Calculated properties

When Be2Cd2Se3Te (space group No. 25) is calculated with SevenNet-l3i5 (machine-learned potential), the unit cell volume is 196.8 Å³, the number of formula units Z is 1 and the volume per atom is 24.60 Å³.